Ag3TaTe4 (space group No. 215), holes; r2SCAN + SOC; maximum power factor divided by relaxation time at room temperature: 7.4 ×10¹⁰ W/(m K² s); maximum power factor divided by relaxation time at 600 K: 23 ×10¹⁰ W/(m K² s); maximum power factor divided by relaxation time at 900 K: 36 ×10¹⁰ W/(m K² s)
NbO(PO4) (space group No. 33), holes; r2SCAN + SOC; maximum power factor divided by relaxation time at room temperature: 12 ×10¹⁰ W/(m K² s); maximum power factor divided by relaxation time at 600 K: 19 ×10¹⁰ W/(m K² s); maximum power factor divided by relaxation time at 900 K: 23 ×10¹⁰ W/(m K² s)
HfRuIrAl (space group No. 216), mobile electrons; r2SCAN + SOC (remark: The undoped crystal's own electrons and holes change the coefficient by 10 μV/K or more up to 10¹⁹ per cm³ at 300 K, up to 10²⁰ at 600 K and up to 10²⁰ at 900 K, and the second set's often at heavier doping and lower temperature too. Those values hang on the gap, and on giving electrons and holes the same relaxation time. HSE06 gives these bands a gap of 0.49 eV); maximum power factor divided by relaxation time at room temperature: 40 ×10¹⁰ W/(m K² s); maximum power factor divided by relaxation time at 600 K: 79 ×10¹⁰ W/(m K² s); maximum power factor divided by relaxation time at 900 K: 120 ×10¹⁰ W/(m K² s)
BaAl2Si2 (space group I4/mmm), holes; r2SCAN + SOC (remark: The undoped crystal's own electrons and holes change the coefficient by 10 μV/K or more up to 10²¹ per cm³ at 300 K, up to 10²¹ at 600 K and up to 10²¹ at 900 K, and the second set's often at heavier doping and lower temperature too. Those values hang on the overlap, and on giving electrons and holes the same relaxation time. r2SCAN can close a real gap. HSE06 gives these bands no gap); maximum power factor divided by relaxation time at room temperature: 0.12 ×10¹⁰ W/(m K² s); maximum power factor divided by relaxation time at 600 K: 0.11 ×10¹⁰ W/(m K² s); maximum power factor divided by relaxation time at 900 K: 0.74 ×10¹⁰ W/(m K² s)
Zn2In2S5 (space group No. 160), mobile electrons; HSE06 + SOC; maximum power factor divided by relaxation time at room temperature: 1.7 ×10¹⁰ W/(m K² s); maximum power factor divided by relaxation time at 600 K: 4.5 ×10¹⁰ W/(m K² s); maximum power factor divided by relaxation time at 900 K: 7.4 ×10¹⁰ W/(m K² s)
Mg3Si9B36C (space group No. 160), mobile electrons; HSE06 + SOC; maximum power factor divided by relaxation time at room temperature: 8.6 ×10¹⁰ W/(m K² s); maximum power factor divided by relaxation time at 600 K: 21 ×10¹⁰ W/(m K² s); maximum power factor divided by relaxation time at 900 K: 34 ×10¹⁰ W/(m K² s)
LaMgSn2 (space group No. 121), mobile electrons; r2SCAN + SOC (remark: The undoped crystal's own electrons and holes change the coefficient by 10 μV/K or more up to 10²¹ per cm³ at 300 K, up to 10²¹ at 600 K and up to 10²¹ at 900 K, and the second set's often at heavier doping and lower temperature too. Those values, of which some even have their sign reversed, hang on the overlap, and on giving electrons and holes the same relaxation time. r2SCAN can close a real gap. HSE06 gives these bands no gap); maximum power factor divided by relaxation time at room temperature: 0.14 ×10¹⁰ W/(m K² s); maximum power factor divided by relaxation time at 600 K: 0.017 ×10¹⁰ W/(m K² s)
SnO (space group No. 64), mobile electrons; HSE06 + SOC; maximum power factor divided by relaxation time at room temperature: 11 ×10¹⁰ W/(m K² s); maximum power factor divided by relaxation time at 600 K: 31 ×10¹⁰ W/(m K² s); maximum power factor divided by relaxation time at 900 K: 57 ×10¹⁰ W/(m K² s)
K2AgBi (space group No. 63), mobile electrons; r2SCAN + SOC (remark: The undoped crystal's own electrons and holes change the coefficient by 10 μV/K or more up to 10¹⁸ per cm³ at 900 K, and the second set's often at heavier doping and lower temperature too. Those values hang on the gap, and on giving electrons and holes the same relaxation time. r2SCAN usually makes a gap too narrow. HSE06 gives these bands a gap of 1.12 eV); maximum power factor divided by relaxation time at room temperature: 11 ×10¹⁰ W/(m K² s); maximum power factor divided by relaxation time at 600 K: 32 ×10¹⁰ W/(m K² s); maximum power factor divided by relaxation time at 900 K: 55 ×10¹⁰ W/(m K² s)
CaRh2B2 (space group No. 70), holes; r2SCAN + SOC (remark: The undoped crystal's own electrons and holes change the coefficient by 10 μV/K or more up to 10²¹ per cm³ at 300 K, up to 10²¹ at 600 K and up to 10²¹ at 900 K, and the second set's often at heavier doping and lower temperature too. Those values hang on the overlap, and on giving electrons and holes the same relaxation time. r2SCAN can close a real gap. HSE06 gives these bands no gap); maximum power factor divided by relaxation time at room temperature: 1.4 ×10¹⁰ W/(m K² s); maximum power factor divided by relaxation time at 600 K: 6.6 ×10¹⁰ W/(m K² s); maximum power factor divided by relaxation time at 900 K: 12 ×10¹⁰ W/(m K² s)
BaPd(SO4)2 (space group C2/m), electrons; r2SCAN + SOC; maximum power factor divided by relaxation time at room temperature: 19 ×10¹⁰ W/(m K² s); maximum power factor divided by relaxation time at 600 K: 26 ×10¹⁰ W/(m K² s); maximum power factor divided by relaxation time at 900 K: 29 ×10¹⁰ W/(m K² s)
SrAl2Se4 (space group No. 66), mobile electrons; r2SCAN + SOC; highest power factor normalised by the relaxation time at room temperature with a Seebeck coefficient of magnitude no less than 100 microvolts per K: 12 ×10¹⁰ W/(m K² s)